DFT results

r²SCAN gives tetragonal BaInAlO4 (No. 107) a unit-cell volume (14 atoms) of 183.4 Å³.

PBE gives hexagonal InCl (No. 194) a unit-cell volume of 165.0 Å³, a number of atoms in the cell of 4 and a volume per atom of 41.24 Å³.

SevenNet-l3i5 (machine-learned potential) predicts that rhombohedral Sc4IrNi2 (No. 166) has a unit-cell volume (hexagonal axes) of 387.4 Å³, a number of atoms in the cell of 21 and a volume per atom of 18.45 Å³.

PET-OMat-S (machine-learned potential) gives cubic AuSnSb (No. 216) a unit-cell volume (12 atoms) of 321.0 Å³.

r²SCAN predicts that Nb2Ru3Ge2 (R3m) has a unit-cell volume (hexagonal axes) of 333.3 Å³ and a number of formula units Z of 3.

r²SCAN predicts that Y2MnCoSi2C (Cm) has a unit-cell volume (14 atoms) of 219.5 Å³.

HSEsol gives tetragonal LuPt2Si2 (No. 139) a unit-cell volume (10 atoms) of 164.2 Å³.

r²SCAN predicts that monoclinic La2RuAu (No. 10) has a unit-cell volume (4 atoms) of 99.56 Å³.

PBE predicts that nickeline (NiAs) has a unit-cell volume of 58.18 Å³, a number of formula units Z of 2 and a volume per atom of 14.55 Å³.

rev-vdW-DF2 predicts that tetragonal Pb2OS (No. 115) has a unit-cell volume of 90.89 Å³ and a number of atoms in the cell of 4.

r²SCAN gives hexagonal HfFeSi (No. 189) a unit-cell volume of 133.1 Å³, a number of formula units Z of 3 and a volume per atom of 14.79 Å³.

PBE+U gives CsNaCrO3 (Cmcm) a unit-cell volume (Z = 4) of 384.2 Å³.

r²SCAN predicts that monoclinic Ca2TeO5 (No. 15) has a unit-cell volume of 424.3 Å³ and a number of atoms in the cell of 32.

PET-OMat-S (machine-learned potential) gives hexagonal Zr3PtAl3Ge2 (No. 189) a unit-cell volume of 160.1 Å³ and a number of formula units Z of 1.

PET-OMat-S (machine-learned potential) predicts that Ga5P3As2 (R3m) has a unit-cell volume (hexagonal axes) of 660.1 Å³ and a number of atoms in the cell of 30.

PET-OMAD-S (machine-learned potential) gives MgRh4Ge6 (I-42m) a unit-cell volume of 370.1 Å³ and a number of formula units Z of 2.

r²SCAN gives γ-Ti3O5 a unit-cell volume (Z = 4) of 340.0 Å³.

r2SCAN+rVV10 gives trigonal TaHfS3Se (No. 156) a unit-cell volume of 129.3 Å³, a number of formula units Z of 1 and a volume per atom of 21.55 Å³.

r²SCAN gives HfNb5Ge6Sb5Te (P4mm) a unit-cell volume (18 atoms) of 351.2 Å³.

PBE+D3(BJ) predicts that rhombohedral In5Ga2PAs6 (No. 160) has a unit-cell volume (hexagonal axes, 42 atoms) of 1126 Å³.

PBEsol predicts that rhombohedral SrAg2Ga (No. 166) has a unit-cell volume (hexagonal axes, Z = 3) of 284.3 Å³ and a volume per atom of 23.69 Å³.

PBEsol predicts that orthorhombic CuGaSTe (No. 38) has a unit-cell volume (Z = 8) of 724.0 Å³.

revPBE predicts that C15 NbCo2 (Fd-3m) has a unit-cell volume (Z = 8) of 309.4 Å³ and a volume per atom of 12.89 Å³.

rSCAN gives Cu3Au-type HfPt3 a unit-cell volume of 64.46 Å³, a number of atoms in the cell of 4 and a volume per atom of 16.11 Å³.